DFT results

At the r²SCAN level, tetragonal Al1 F1 O4 Sr3 [I4/mcm, No. 140] shows a hole effective mass in the Fröhlich model of 2.3 m0 and a Fröhlich effective mass for electrons of 0.42 m0.